## CdMnTe<sub>2</sub> (space group P-3m1)
DFT-PBE results
remark: not the ground state
total magnetic moment: 4.88 μB per formula unit

## Fe<sub>2</sub>SbTe (space group P-6m2)
DFT (LDA) results
remark: other calculations of this phase find no net moment
total spin moment: 2.30 μB per formula unit

## TiPtS3Se (space group P3m1)
rVV10 results
total magnetic moment: 0.35 μB per formula unit

## CeAu2Si2 (space group I4/mmm, #139)
DFT-PBEsol results
remark: other calculations of this phase find no net moment
net moment: 0.59 μB/formula unit

## VFe<sub>2</sub>PdPt<sub>5</sub> (space group Fmm2)
DFT-PBEsol results
remark: doubtful; another spin order may be lower
total magnetic moment per formula unit: 5.40 μB

## Bi<sub>8</sub>Te<sub>9</sub> (space group R-3m)
DFT-PBE results
net magnetic moment: 0.00 μB/formula unit

## NbO<sub>2</sub>I (space group Ama2)
rev-vdW-DF2 results
net magnetic moment: 0.00 μB per formula unit

## Pt2HgV2O8 (space group Fddd)
DFT-r2SCAN results
magnetic moment per formula unit: 0.00 μB

## Ag<sub>3</sub>PuBr<sub>8</sub> (space group R-3m)
r²SCAN+rVV10 results
net moment: 3.0 μB/formula unit

## zinc blende BP
DFT-HSE06 results
net moment: 0.00 μB/formula unit

## MoFeP<sub>2</sub> (space group P6<sub>3</sub>/mmc)
DFT-r2SCAN results
net moment per formula unit: 0.00 μB

## weberite-type Sm<sub>3</sub>TaO<sub>7</sub> (space group Cmcm)
PBE0 results
remark: 4f moments left out
total magnetic moment: 0.00 μB per formula unit

## LaPt<sub>3</sub>Ag<sub>2</sub> (space group P6/mmm)
DFT-r2SCAN results
net magnetic moment per f.u.: 0.00 μB

## YS (space group P4mm)
r²SCAN+rVV10 results
net moment: 0.00 μB/formula unit

## RbRa<sub>2</sub>Nb<sub>3</sub>O<sub>10</sub> (space group P1)
DFT-HSE06 results
net moment: 0.00 μB/formula unit

## TaV<sub>2</sub>MoO<sub>6</sub> (space group R3)
PBEsol+U results
remark: doubtful: the cells may differ in a second way, such as a distortion that only some of them made, so their differences needn't come from the stated change; other calculations of this phase find no net moment
magnetic moment per formula unit: 5.00 μB